Calculated properties

Compound	Space group	System	Functional	Remark	Result
Im-3m Cs(100) on Fm-3m TaC(100)	-	-	r2SCAN+rVV10	-	work of separation 0.51 J/m²; shortest distance across 3.42 Å; contact potential -1.67 eV
SrAuZn	P-6m2	-	r²SCAN	-	field gradient Vzz (Sr) -3.49 ×10²¹ V/m²; field gradient's asymmetry (Sr) 0.00; quadrupole coupling size (Sr) 25.8 MHz; highest NQR line (Sr) 4.29 MHz; field gradient Vzz (Zn) 7.86 ×10²¹ V/m²; field gradient's asymmetry (Zn) 0.00
Ti₅Sn₃	P6₃/mcm, No. 193	-	r²SCAN	without LO-TO splitting	highest zone-center phonon frequency 322 cm-1
Ba6P3S	P21/c	-	r2SCAN+rVV10	-	states at the Fermi level 0.30 per eV per atom
Pd₃SnSe₅	R3, No. 146	-	r²SCAN	-	lowest optical phonon at the zone centre (negative if imaginary) 80.05 cm⁻¹
emplectite BiCuS₂ (001)/hexagonal ZnS (101̄0) [4H polytype]	-	-	r2SCAN+rVV10 with HSE06 band edges	-	valence offset (film less substrate) 0.56 eV; conduction offset (film less substrate) -1.68 eV
Y₂IrGa	P2₁/m, No. 11	-	r²SCAN	-	phonon-limited resistivity at 300 K along the best direction 58.90 μΩ cm
Zr₄CuAl₂	I4mm, No. 107	-	r²SCAN	-	unscreened plasma energy of free electrons 3.29 eV; least unscreened plasma energy over polarisations 2.62 eV; lowest plasmon 16.10 eV; plasmonic quality −ε1/ε2 at 633 nm 0.21; sunlight absorbed by an opaque piece 39 %; daylight through a 10 nm film 25 %
ZnGaAlO4	Imma	(110) surface, ending in half a plane of Zn over 2 O, from the bulk band edges	r²SCAN	-	surface ionization energy 6.82 eV
V₆CoGa	Pm3̄, No. 200	(111) face, half a plane of Ga termination above 3 V	r²SCAN	-	tensile surface stress averaged over directions 2.2 N/m
Ca2Pd5P2	P4/mmm	-	r²SCAN	-	reflectance (450 nm) 57 %; reflectance (550 nm) 59 %; reflectance (633 nm) 63 %; reflectance (650 nm) 63 %
KDyMnSe₃	Cmcm, No. 63	-	r2SCAN+rVV10	-	mean Bader basin volume (K) 21.7 Å³; mean Bader basin volume (Dy) 16.3 Å³; mean Bader basin volume (Mn) 14.0 Å³; mean Bader basin volume (Se) 37.0 Å³